Calculated properties

* LiCa2Tl [No. 225]: PBE+D3(BJ) volume of the unit cell 436.6 Å³, number of atoms in the cell 16
* Pb4CdTe5 [No. 12]: GFN1-xTB (tight binding) volume of the unit cell (Z = 2) 599.4 Å³
* Ta4N3 [No. 139]: HSE volume of the unit cell (14 atoms) 163.2 Å³
* Ga3AlP2Bi2 [Amm2]: revPBE volume of the unit cell (16 atoms) 435.6 Å³
* MoPtNi [No. 44]: GGA-PBEsol volume of the unit cell 80.83 Å³, number of atoms in the cell 6
* α-Ti [No. 194]: revPBE volume of the unit cell 35.47 Å³, number of atoms in the cell 2, volume per atom 17.74 Å³
* In7As6Sb [No. 119]: DFT-LDA volume of the unit cell 797.3 Å³, number of formula units Z 2
* Nb3Ag2 [I4/mmm]: r²SCAN volume of the unit cell (10 atoms) 176.9 Å³
* SnSi2O6 [No. 21]: GGA-PBEsol volume of the unit cell 294.2 Å³, number of formula units Z 2
* PtS2 [No. 164]: r2SCAN+rVV10 (remark: doubtful: it relaxed to a cell whose proportions differ from the given one's by over 8%) volume of the unit cell (Z = 1) 56.13 Å³
* Cd14SnSe16 [No. 8]: r²SCAN volume of the unit cell (62 atoms) 1796 Å³
* half-Heusler ScRhTe: r²SCAN volume of the unit cell (Z = 4) 247.2 Å³
* ordered PbTe0.25S0.75 [No. 221]: PET-OMat-S (machine-learned potential) volume of the unit cell (8 atoms) 235.1 Å³
* Ti6Al2C [No. 225]: MACE-MPA-0 (machine-learned potential) volume of the unit cell 549.3 Å³, number of atoms in the cell 36
* Ga4NPAs2 [No. 160]: PET-MAD-S 1.6 (machine-learned potential) volume of the unit cell (hexagonal axes, Z = 3) 459.2 Å³
* cubic perovskite CsSnCl3: PBE+SOC volume of the unit cell (Z = 1) 179.4 Å³